| crystal | method | remark | n-type Schottky barrier height [eV] | p-type Schottky barrier height [eV] |
|---|---|---|---|---|
| Ti5Sn3 contact to Si (110) | r²SCAN with HSE06 band edges | this method failed its lab check | 0.48 | 0.64 |
| single-layer ZrNCl in contact with Pt (110) | r²SCAN+rVV10 with HSE06 band edges | this method failed a lab check: a barrier's change between two contacts, against spectra | 0.20 | 2.681 |